Calculated properties

1. Zr2PdSb3 in P-4m2: r2SCAN-L density of states within about 0.2 eV of the Fermi energy 0.488 states/eV per atom
2. CsNpO<sub>6</sub>U in Imma: r²SCAN DOS effective mass m<sub>d</sub>* of the conduction band 17 mₑ, N<sub>C</sub> (300 K) 1.8e+21 cm⁻³, energy separation to the next conduction band of the same spin 0.00 eV, hole eff. mass 16 mₑ, m<sub>dh</sub>* 12 mₑ, effective DOS N<sub>v</sub> (T = 300 K) 1e+21 cm⁻³
3. HfTiPd2Sn2 in Pm: r²SCAN computed smallest direct band-gap energy E<sub>g</sub>,dir 0.53 eV, computed E<sub>gap</sub> with SO coupling 0.49 eV
4. O<sub>5</sub>UV in Pbcm, at 600 K: r2SCAN+U median v<sub>g</sub> (heat carriers, lowest-κ direction) 2.0 km/s, median lifetime of heat-carrying phonons along the direction of lowest thermal conductivity 3.6 ps
5. AgMg<sub>4</sub>Sn in C2/c: r²SCAN bulk modulus K 45 GPa
6. CoCu<sub>2</sub>Sc<sub>3</sub> in Cmmm: LDA (remark: doubtful: it includes the strain energy of another functional's geometry) E<sub>f</sub> -0.32 eV per atom
7. Zr2Ru3Sb2 in R3m: HSE06 + spin-orbit coupling thermopower S (undoped, T = 900 K) 534 μV K⁻¹
8. ordered PbS<sub>0.25</sub>Se<sub>0.75</sub> in Cmmm: r²SCAN crystal density 7.927 g cm⁻³, average nearest-neighbor distance 3.044 Å, a-axis lattice constant 8.658 Å, unit-cell parameter b 12.26 Å, lattice constant c 4.332 Å, mean distance between the lead site and the 6 closest atoms 3.064 Å
9. C<sub>17</sub>H<sub>11</sub>Cl<sub>2</sub>CuN<sub>3</sub> in P-1: r2SCAN+rVV10 DOS effective mass m<sub>d</sub>* of the conduction band 16 mₑ, N<sub>C</sub> (300 K) 1.7e+21 cm⁻³, energy separation to the next conduction band of the same spin 0.45 eV, hole eff. mass 19 mₑ, m<sub>dh</sub>* 9.6 mₑ, effective DOS N<sub>v</sub> (T = 300 K) 7.4e+20 cm⁻³
10. Cs3NpO4(OH)2·3H2O in C2/c: r²SCAN Cs phonon band center 61 cm⁻¹, Np phonon band center 156 cm⁻¹, O phonon band center 350 cm⁻¹, H phonon band center 1664 cm⁻¹
11. Co<sub>8</sub>Fe<sub>4</sub>Ga<sub>3</sub>Ge in R-3m: r²SCAN bulk modulus K 207 GPa
12. zinc silicon diarsenide in R3m, at 6 GPa: PBEsol minimum optical phonon frequency ω<sub>min</sub> at the Γ point (imaginary modes negative) 52.66 cm⁻¹
13. cubic GaAs(110)/cubic Ge(110), lattice match 2: r2SCAN+rVV10 with HSE06 band edges (remark: this method missed its lab check) valence band lineup (GaAs measured from Ge) -0.60 eV, conduction band lineup (GaAs measured from Ge) 0.03 eV [expt.: the interface of Ge with GaAs: valence band offset = 0.49 eV (Ge's edge is the higher, average over several GaAs faces, amorphous and crystalline Ge, photoemission), conduction band offset = 0.27 eV (GaAs's edge is the higher)]
14. Bi<sub>2</sub>ClInS<sub>4</sub> in C2/m, at 300 K: r2SCAN+rVV10 lattice thermal conductivity κ<sub>l</sub> in the b direction 1.9 W/mK
15. K3Sm2HoTe6 in C2/m: r2SCAN+rVV10 effective mass of electrons 0.48 mₑ
16. magnesium dichloride, sheet, -0.5% biaxial strain in its plane: TASK hole effective mass (harmonic mean over directions) 1.071 mₑ
17. LiCa2IBr2ClF in P-1, (001) surface: r2SCAN+rVV10 surface energy γ 0.09 J/m²
18. LiTbSe2 in R-3m: r²SCAN mean Li on-site force constant 13 N/m, mean Tb on-site force constant 125 N/m, mean Se on-site force constant 90 N/m
19. Bi<sub>3</sub>GeLa<sub>8</sub>Te<sub>4</sub> in R-3m: r2SCAN+rVV10 C<sub>abs</sub>/V of a small sphere in water (400–700 nm) 11 μm²/μm³, C<sub>abs</sub>/V of a small sphere in water (700–1350 nm) 7.3 μm²/μm³
20. Sr4HfZr3O12 in P-1: r²SCAN E<sub>f</sub> -3.61 eV per atom
21. Ni<sub>3</sub>Se in Cmcm, on the lattice of Pd3Se: PBEsol+DMFT largest local d moment surviving at long times in the paramagnet 0.732 μB, highest instantaneous on-site magnetic moment of the d electrons 1.038 μB, effective mass enhancement 4.644
22. Al<sub>11</sub>S<sub>16</sub> in P-4m2: r²SCAN C11 146 GPa, C12 37.2 GPa, C13 68.8 GPa, C33 111 GPa, C44 55.6 GPa, C66 22.2 GPa
23. AuBiCl<sub>4</sub> in C2/c: r2SCAN+rVV10 E<sub>exf</sub> per unit area 15.8 meV/Å^2, energy cost per atom of exfoliating a layer 58 meV/atom, monolayer ionization energy 7.21 eV
24. Ba<sub>3</sub>Fe<sub>3</sub>O<sub>14</sub>Si<sub>2</sub>Ta in P321: r2SCAN+U net spin moment 0.22 μ_B/atom